DFT results

orthorhombic ordered Mg0.9375Zn0.0625S (space group Cmm2) by r²SCAN => m*_DOS,e 0.28 m₀, hole density-of-states effective mass 5.66 m₀, smallest splitting between the lowest and next conduction bands near the conduction band minimum 0.21 eV, m*_e along the lightest axis 0.28 m₀, effective electron mass m_n* in the direction of largest mass 0.29 m₀, absolute CBM offset between spin channels 0.00 eV
BaCdF4 (space group Cmc21) by r2SCAN+rVV10 => m*_DOS,e 0.59 m₀, hole density-of-states effective mass 9.18 m₀, smallest splitting between the lowest and next conduction bands near the conduction band minimum 2.19 eV, m*_e along the lightest axis 0.57 m₀, effective electron mass m_n* in the direction of largest mass 0.67 m₀, absolute CBM offset between spin channels 0.00 eV